Calculated properties

r2SCAN+rVV10 gives GaUI$_{6}$ (space group C2/m) a DOS effective mass m*$_{DOS}$ (holes) of 3.0 m0, an effective DOS N$_{v}$ (T = 300 K) of 1.3e+20 per cm³ and an E(VB) − E(VB−1) in the spin channel of the valence-band maximum of 0.13 eV.
r2SCAN+rVV10 predicts that PbGeS3 (space group P21/c) has a DOS effective mass m*$_{DOS}$ (holes) of 1.7 m0, an effective DOS N$_{v}$ (T = 300 K) of 5.7e+19 per cm³ and a splitting of the top two valence bands of 0.04 eV.
r2SCAN predicts that PtAuF6 (space group P-1) has a DOS effective mass m*$_{DOS}$ (holes) of 11 m0, an effective DOS N$_{v}$ (T = 300 K) of 9.2e+20 per cm³ and an E(VB) − E(VB−1) in the spin channel of the valence-band maximum of 0.00 eV.
r2SCAN+rVV10 predicts that Y$_{2}$NBr$_{3}$ (space group C2/m) has a DOS effective mass m*$_{DOS}$ (holes) of 8.0 m0, an effective DOS N$_{v}$ (T = 300 K) of 5.7e+20 per cm³ and a splitting of the top two valence bands of 0.29 eV.
r2SCAN+rVV10 gives ZrS$_{2}$Br$_{2}$ (space group P$\bar{1}$) a DOS effective mass m*$_{DOS}$ (holes) of 3.7 m0, an effective DOS N$_{v}$ (T = 300 K) of 1.8e+20 per cm³ and a splitting of the top two valence bands of 0.46 eV.
r2SCAN+rVV10 predicts that Sb$_{2}$OSe$_{2}$ (space group C2/m) has a DOS effective mass m*$_{DOS}$ (holes) of 4.0 m0, an effective DOS N$_{v}$ (T = 300 K) of 2e+20 per cm³ and a splitting of the top two valence bands of 0.06 eV.
r2SCAN+rVV10 gives C20H32Ag2N6O6P2 (space group P-1) a DOS effective mass m*$_{DOS}$ (holes) of 3.9 m0, an effective DOS N$_{v}$ (T = 300 K) of 2e+20 per cm³ and a splitting of the top two valence bands of 0.10 eV.
r2SCAN+rVV10 predicts that AgCuBr4 (space group C2/c) has a DOS effective mass m*$_{DOS}$ (holes) of 3.5 m0, an effective DOS N$_{v}$ (T = 300 K) of 1.7e+20 per cm³ and an E(VB) − E(VB−1) in the spin channel of the valence-band maximum of 0.01 eV.
r2SCAN+rVV10 predicts that In(O$_{2}$)F$_{4}$ (space group C2/m) has a DOS effective mass m*$_{DOS}$ (holes) of 5.1 m0, an effective DOS N$_{v}$ (T = 300 K) of 2.9e+20 per cm³ and an E(VB) − E(VB−1) in the spin channel of the valence-band maximum of 0.05 eV.
r2SCAN+rVV10 gives GaHSe (space group Cm) a DOS effective mass m*$_{DOS}$ (holes) of 4.2 m0, an effective DOS N$_{v}$ (T = 300 K) of 2.1e+20 per cm³ and a splitting of the top two valence bands of 0.60 eV.
r2SCAN predicts that HgB$_{12}$H$_{12}$ (space group C2/c) has a DOS effective mass m*$_{DOS}$ (holes) of 3.2 m0, an effective DOS N$_{v}$ (T = 300 K) of 1.4e+20 per cm³ and a splitting of the top two valence bands of 0.00 eV.